DFT results

Crystal & Symmetry & System & Theory & Remark & Result \\
\hline
LaInTe$_{2}$ (lanthanum indium telluride) & #38 & - & r2SCAN+rVV10 & - & electron mass (along a) 0.068 m_e; electron mass (along b) 0.29 m_e; electron mass (along c) 2.6 m_e \\
Pd$_{6}$GaBi intermetallic & #123 & - & DFT-HSE06 & - & computed band gap 0.00 eV \\
NaCu$_{2}$NbS$_{4}$ (sodium copper niobium sulfide) & #40 & - & DFT-r2SCAN & - & quadrupole coupling size (Nb) 31.2 MHz; highest NQR line (Nb) 5.19 MHz \\
Ba2TlTaO6 & Fm-3m & +0.8% uniaxial strain along [001] & DFT-r2SCAN & - & energy relative to the unstrained cell 0.509 meV/atom; uniaxial stress, positive in tension 1.347 GPa \\
PdPtIn$_{2}$ intermetallic & #123 & - & DFT-r2SCAN & - & quadrupole coupling size (In) 39.8 MHz; highest NQR line (In) 6.32 MHz \\
PtCuAl$_{4}$ intermetallic & #123 & - & DFT-r2SCAN & - & elastic constant (C11) 190 GPa; elastic constant (C12) 73.3 GPa; elastic constant (C13) 93.7 GPa; elastic constant (C33) 186 GPa; elastic constant (C44) 59.9 GPa; elastic constant (C66) 45.6 GPa \\
(100)-oriented LaSeCl surface & #62 & 15.0 Å film & DFT (LDA) & - & surface ionization energy 5.98 eV \\
ScAuSe$_{2}$ (scandium gold selenide) & #166 & - & DFT-r2SCAN & - & density 7.601 g/cm³; mean distance to the nearest neighbour 2.771 Å; lattice constant a 3.985 Å; lattice constant c 19.05 Å; mean distance from the Se site to its 6 nearest neighbours 2.796 Å \\
Zr$_{5}$Ni$_{2}$Rh intermetallic & #140 & - & DFT-r2SCAN & - & absorption of a small sphere in water (400 to 700 nm) 14 μm²/μm³; absorption of a small sphere in water (700 to 1350 nm) 4.1 μm²/μm³ \\
H-LaBO$_{3}$ & - & $\mathrm{Zr_{La}}$ center & r2SCAN with HSE06 band edges & further charges may be stable & zero phonon line (hole capture at charge 0) 4.87 eV; relaxation energy (hole capture at charge 0) 1.16 eV; mean phonon energy (hole capture at charge 0) 76 meV; lower bound on the Huang Rhys factor (hole capture at charge 0) 15.1; classical barrier to nonradiative capture (hole capture at charge 0) 2.99 eV; emission peak if radiative (hole capture at charge 0) 3.72 eV \\
KRbPdO$_{2}$ (potassium rubidium palladium oxide) & #12 & - & DFT-r2SCAN & - & lowest optical phonon at the zone centre (negative if imaginary) 76.63 cm⁻¹ \\
W$_{2}$RhNi intermetallic & #25 & - & optB86b-vdW & - & volume 13.9 Å³/atom \\
ZrTiAs2Se2 & Imm2 & - & vdW-DF-cx & - & density of states within about 0.4 eV of the Fermi level 0.231 states/eV per atom \\
PbBi4S7 & Cm & (101) surface & r2SCAN+rVV10 & - & surface energy 0.47 J/m2 \\
Ba2SrTe3 & P-3m1 & - & r2SCAN+rVV10 & - & electron density of states mass 0.95 m_e; effective density of conduction states at 300 K 2.3e+19 per cm³; distance to the next conduction band 1.29 eV; hole mass 0.68 m_e; hole density of states mass 1.1 m_e; effective density of valence states at 300 K 2.8e+19 per cm³ \\
orthorhombic Cs$_{2}$MoO$_{4}$ & - & - & DFT-r2SCAN & - & rms displacement at 298 K (Cs, a) 0.148 Å; rms displacement at 298 K (Cs, b) 0.180 Å; rms displacement at 298 K (Cs, c) 0.168 Å; rms displacement at 298 K (Mo, a) 0.125 Å; rms displacement at 298 K (Mo, b) 0.143 Å; rms displacement at 298 K (Mo, c) 0.131 Å \\